Calculated properties

According to r²SCAN+rVV10, the (001) surface plane of P2O3F4 in Cmcm has a surface energy of 0.1 J/m².
According to MACE-MPA-0 (machine-learned potential), CaAl2O4 in Cmcm (remark: without LO-TO splitting) has a top zone-centre optical mode of 746 1/cm.
At the r²SCAN level, In5Bi intermetallic in C2/m shows an indium 5s occupation number per atom of 1.3, an occupied In 5s band centre relative to EF of -4.83 eV, an indium 5p occupation number per atom of 1.7, an occupied In 5p band centre relative to EF of -3.27 eV, a bismuth 6s occupation number per atom of 1.7 and an occupied Bi 6s band centre relative to EF of -10.75 eV.
According to r²SCAN, ZrTi2Rh3 intermetallic in P4/mmm has a m(Zr) of 0.13 μ_B.